DFT-r2SCAN gives orthorhombic Hg2CdMgTe4 (No. 25) a unit-cell volume of 280.0 Å³ and a number of formula units Z of 1. DFT-r2SCAN predicts that orthorhombic Sn2Si2CGe3 (No. 25) has a unit cell volume (8 atoms) of 170.4 Å³.